formula, symmetry, case, theory, remark, result
tetragonal ZnHf₄In₅, "P4/mmm, No. 123", -, HSE06, -, calculated electronic band gap 0.00 eV
cubic TiPdPtGa, "F-43m, No. 216", -, r2SCAN, -, unscreened plasma frequency 4.05 eV; RMS Fermi velocity 3.62 ×10⁵ m/s; product of resistivity and mean free path 11.6 ×10⁻¹⁶ Ω m²
a-W₇₉N₂₁, -, -, r2SCAN, a learned potential made the glass; some cells are partly ordered, "ρ (Kubo-Greenwood, 300 K) 171 uOhm cm"
hexagonal Al₂(SeO₃)₃, "P6₃/m, No. 176", for T = 600 K, r2SCAN, -, median free path of the heat carriers 19 nm; κ-weighted median phonon speed 2.9 km/s; median τph (heat carriers) 5.6 ps
tetragonal AgNaZnSiTe₄, "I-4, No. 82", -, PET-MAD-S 1.6 (machine-learned potential), -, volume per atom 31.4 Å³/atom
hexagonal Rb₅Tl₉, "P-62m, No. 189", -, r2SCAN, -, mean Rb Bader volume 35.4 Å3; mean Tl Bader volume 42.4 Å3
SrCoO3, C2/m, -, r2SCAN, -, calculated electronic band gap 0.24 eV
tetragonal Ba₂TeSe₂, "I4/mmm, No. 139", Se vacancy (VSe), r2SCAN+rVV10 with HSE06 band edges, further charges may be stable, "E_ZPL (electron capture, initial charge +2) 1.77 eV; lattice relaxation energy for electron capture by the +2 charge state 0.97 eV; average phonon energy ⟨ħω⟩ for electron trapping at a defect of charge +2 18 meV; lower limit of the Huang-Rhys parameter for electron capture at q = +2 53.9; classical activation energy for non-radiative electron capture by a centre of charge +2 0.17 eV; emission peak energy for radiative electron capture in charge state +2 0.80 eV"
triclinic HgAl₂TeSe₃, "P1, No. 1", -, r2SCAN+rVV10, -, nearest-neighbour bond length d(Al–Se) 2.40 Å; nearest-neighbour bond length d(Al–Te) 2.62 Å; nearest-neighbour bond length d(Hg–Se) 2.68 Å
monoclinic Pd₈AuAl₂, "C2/m, No. 12", -, r2SCAN, -, bulk modulus K 171 GPa
trigonal CoPt₂Si₆, "P-3m1, No. 164", -, PBEsol, -, volume per atom 14.7 Å³/atom
Li(110) (Im-3m) on top of PtGe₂(110) (Pnnm), -, -, r2SCAN+rVV10, -, work of separation W_sep 2.03 J m-2; minimum distance across the interface d_min 2.60 Å; ΔΦ (Li relative to PtGe₂) -1.14 eV
tetragonal ordered GaSb₀.₅P₀.₅, "I-42d, No. 122", "temperature: 600, carriers: electrons, doping: 19", "AMSET, without screening, in r2SCAN with spin-orbit coupling", -, "n-type Seebeck coefficient S (10¹⁹ cm⁻³, 600 K, AMSET) -388 μV/K"
La7PN5, Cmcm, -, r2SCAN, -, modulus of rigidity (G) 48.8 GPa; elastic modulus 126 GPa; Poisson ratio (ν) 0.29; ρ 6.63 g cm⁻³; incompressibility K 98.2 GPa; universal anisotropy index A^U 0.08
Zr4PtAu, P4/mmm, -, PET-OMat-S (machine-learned potential), -, highest phonon frequency at q = 0 for the cell used in the calculation 217.3 cm⁻¹
orthorhombic HgCdZn, "Fmmm, No. 69", -, G0W0@r2SCAN, -, G0W0 electron lifetime at 2 eV 14.1 fs; inelastic mean free path (IMFP) of 2 eV electrons from G₀W₀ 18.0 nm; inelastic mean free path (IMFP) of 5 eV electrons from G₀W₀ 4.0 nm; hot-hole lifetime at 2 eV (G0W0) 11.8 fs; inelastic scattering length of holes at 2 eV in the G0W0 approximation 14.4 nm
RbFeTeO6, P312, -, r2SCAN+U, -, Curie temp. 3.7 K; magnetic transition temperature (MFA) 7.8 K; Weiss constant θ 7.8 K; magnon band width 2.0 meV
orthorhombic Cu₂CdSiTe₂S₂, "Fmm2, No. 42", "Al-on-Si substitution (AlSi), defect formation energy minimized over growth conditions", r2SCAN with HSE06 band edges, -, defect formation energy with EF halfway between the VBM and CBM 0.42 eV
rutile TiO₂, -, hole carriers, r2SCAN + spin-orbit coupling, -, 600 K Seebeck coefficient when doped to 1e+18 carriers per cubic centimeter 682 μV/K; 600 K Seebeck coefficient when doped to 1e+19 carriers per cubic centimeter 484 μV/K; 600 K Seebeck coefficient when doped to 1e+20 carriers per cubic centimeter 287 μV/K; 600 K Seebeck coefficient when doped to 1e+21 carriers per cubic centimeter 110 μV/K
RbNpCl2F6, Immm, -, r2SCAN+rVV10, -, m(Np) 1.77 Bohr magnetons
monoclinic Na(CH₄ON₂)Cl·H₂O, "C2, No. 5", -, r2SCAN+rVV10, -, electron density-of-states effective mass 0.58 m_e; conduction band effective density of states Nc at 300 K 1.1e+19 cm^-3; energy separation between the two lowest conduction bands 1.11 eV; effective mass of a hole (m*h) 5.3 m_e; hole density-of-states effective mass 9.2 m_e; effective density of states for holes at T = 300 K 7e+20 cm^-3
orthorhombic TaRuP, "Pnma, No. 62", (210) facet, r2SCAN, -, E_surf 2.12 J m-2
cubic MgTaRu₂, "Fm-3m, No. 225", -, r2SCAN, -, L* value 75; a* value 3; CIELAB b* 1; C* 3
PtSi(100) (Pnma) on top of Sr₂In₂O₅(100) (Ima2), -, -, r2SCAN+rVV10, -, minimum distance across the interface d_min 1.61 Å; interface dipole Δ 1.51 eV